First-principles data

| formula | space group | case | theory | remark | result |
|---|---|---|---|---|---|
| Tl2AuNbO4 | C2/m | - | r²SCAN+rVV10 | - | crystal density 7.03 g cm⁻³; E_hull (compound itself excluded from the hull) 194 meV atom⁻¹; cohesive energy 4.82 eV/atom |
| K3Bi2Br9 | P321, No. 150 | - | r²SCAN+rVV10 | - | mean atomic volume 37.2 Å3/atom |
| PtPd | C2/m | (100) surface, 13.7 Å film | GGA-PBE | - | E_surf 1.47 J/m² |
| K3LiTi4O10 | Cm, No. 8 | - | r²SCAN+rVV10 | - | theoretical electronic band gap 3.53 eV |
| ordered Si0.5Ge0.25Sn0.25 | Pmm2, No. 25 | +0.75% biaxial strain in the (001) plane | PET-OMAD-S (machine-learned potential) | - | lowest optical-branch frequency at the BZ center (negative for an imaginary mode) 72.00 1/cm |
| La2CoMnO6 | P21/c | - | r²SCAN+U | - | heat of formation -2.84 eV/atom |
| ZnBeSe2 | Pmc21 | - | HSE | - | heat of formation -0.88 eV/atom |
| Tc5ZnGa3Si6 | P1, No. 1 | gap: G0W0, wavelength: 589, thickness: 500 | r²SCAN | - | theoretical Kane energy parameter of the lowest vertical band-to-band transition 0.17 eV |
| CsSrIrH6 | F-43m, No. 216 | - | r²SCAN | - | heat of formation -0.53 eV/atom |
| LiAuS | P6_3/mmc, No. 194 | - | PBE+D3(BJ) | doubtful: it relaxed to a cell whose proportions differ from the given one's by over 8% | theoretical electronic band gap 0.00 eV |
| cesium magnesium bromide | P6_3/mmc, No. 194 | Se_Br | the study of a defect (r²SCAN+rVV10, against HSE06's band edges) | - | defect formation energy E_f (EF at midgap, most favorable chemical potentials) 0.70 eV; E_peak of the acceptor emission 2.50 eV; classical carrier capture barrier ΔEb 2.10 eV |
| TlLuSe2 | R-3m, No. 166 | - | HSE | - | theoretical smallest valence-to-conduction band separation at the same k-point 2.48 eV |
| NbMo2N2 | P63/mmc | no spin | r²SCAN | - | heat of formation -0.69 eV/atom |
| SrIr2Ge2 | I4/mmm, No. 139 | - | r²SCAN | - | net magnetization 0.00 μ_B/atom |
| Hg2NiWO6 | Imm2 | - | r²SCAN | - | largest atomic magnetic moment 0.81 μ_B; saturation magnetization 0.00 T; magnetic energy difference ΔE = E_other − EFM (lowest-energy other order) -32 meV per magnetic atom |
| BeZnS2 | P3m1, No. 156 | - | PET-MAD-S 1.6 (machine-learned potential) | - | isotropic shear modulus μ (Hill approximation) 45.33 GPa; Young's modulus E in the Hill approximation 115.1 GPa; C11 142.6 GPa; C12 57.00 GPa; C13 40.95 GPa; C33 190.6 GPa |
| Lu2Mg17 | R-3m, No. 166 | - | r²SCAN | - | crystal density 2.83 g cm⁻³; E_hull (compound itself excluded from the hull) 43 meV atom⁻¹; cohesive energy 1.96 eV/atom; electronic DOS g(EF) 0.38 per eV per atom |
| Na2ThTe3 | C2/m, No. 12 | H_i | the study of a defect (r²SCAN+rVV10, against HSE06's band edges) | - | defect formation energy E_f (EF at midgap, most favorable chemical potentials) 1.47 eV |
| ordered CdTe0.75S0.25 | P-43m, No. 215 | - | PET-OMAD-S (machine-learned potential) | - | bulk modulus B 43 GPa |
| La3AsO4(AsO4)(N3) | P1, No. 1 | - | r²SCAN+rVV10 | without LO-TO splitting | highest Γ-point phonon frequency 2155 1/cm |
| Sr14C38P7 | P-3, No. 147 | - | r²SCAN | - | heat of formation -0.42 eV/atom |
| lithium iron arsenide | I-4m2, No. 119 | - | r²SCAN | - | theoretical smallest valence-to-conduction band separation at the same k-point 0.44 eV |
| BaCaPBr | R3m, No. 160 | - | r²SCAN+rVV10 | - | net magnetization 0.00 μ_B/atom |
| antifluorite lithium telluride | - | +1.2% uniaxial strain along [111] | GGA-PBEsol | - | lowest optical-branch frequency at the BZ center (negative for an imaginary mode) 248.7 1/cm; average lattice thermal conductivity at 300 K 7.923 W/m-K; κL perpendicular to c at 300 K 7.923 W/m-K; lattice thermal conductivity parallel to c (300 K) 7.923 W/m-K; mean phonon thermal conductivity κph at 300 K, excluding phonon-isotope scattering 8.542 W/m-K |